DFT results

ZnZr2Sn (space group I4/mmm)
functional: r2SCAN-L
unit cell volume (Z = 2): 162.5 Å³
volume per atom: 20.32 Å³

RuPd2NiGe2 (space group P-4m2)
functional: HSE06
unit cell volume: 85.63 Å³
number of formula units Z: 1
volume per atom: 14.27 Å³

TcI4 (space group P2/c)
functional: r2SCAN+rVV10
unit cell volume (10 atoms): 362.4 Å³

RbC (space group Immm)
functional: BEEF-vdW
unit cell volume: 254.7 Å³
number of formula units Z: 4